formula & space group & case & functional & remark & result \\
\hline
tetragonal NiPdO$_2$ & No. 98 & temperature: 300 & r2SCAN+U & without scattering by spins & maximum directional κ$_L$ at 300 K from the r2SCAN+U phonon Boltzmann transport equation 28.20 W m⁻¹ K⁻¹; directionally averaged isotopically pure lattice thermal conductivity κ$_{lat}$ at 300 K from the Boltzmann transport equation with r²SCAN+U 29.02 W m⁻¹ K⁻¹; lattice thermal conductivity along the a axis at 300 K from the Boltzmann transport equation with r2SCAN+U 28.20 W m⁻¹ K⁻¹; κ$_{lat}$,b (300 K, BTE, r²SCAN+U) 28.20 W m⁻¹ K⁻¹; c-axis lattice thermal conductivity at 300 K from the Boltzmann transport equation with r2SCAN+U 26.79 W m⁻¹ K⁻¹ \\
rhombohedral La$_7$ScMo$_6$O$_{30}$ & No. 148 & temperature: 300 & r2SCAN+U & - & maximum directional κ$_L$ at 300 K from the r2SCAN+U phonon Boltzmann transport equation 2.24 W m⁻¹ K⁻¹; directionally averaged isotopically pure lattice thermal conductivity κ$_{lat}$ at 300 K from the Boltzmann transport equation with r²SCAN+U 1.87 W m⁻¹ K⁻¹; four-phonon scattering fraction for heat-carrying modes at 300 K from the Boltzmann transport equation with r2SCAN+U 7.1 %; MFP above which phonons contribute half of κ$_L$ at 300 K from the Boltzmann transport equation with r²SCAN+U 21.1 nm; lattice thermal conductivity along the a axis at 300 K from the Boltzmann transport equation with r2SCAN+U 1.68 W m⁻¹ K⁻¹; κ$_{lat}$,b (300 K, BTE, r²SCAN+U) 1.68 W m⁻¹ K⁻¹ \\